Simulation summary

compound & space group & theory & result \\
\hline
MgPd$_{12}$In$_{3}$ & P4/mmm & r2SCAN meta-GGA & mean Bader charge on magnesium atoms 1.62 e; mean Bader charge on palladium atoms -0.35 e; mean Bader charge on indium atoms 0.85 e \\
Na2Ag2CaBr6 & C2/m & r2SCAN+rVV10 & formation energy relative to the convex hull 23 meV atom⁻¹; cohesive energy per atom 3.21 eV/atom; calculated density 4.40 g/cm3 \\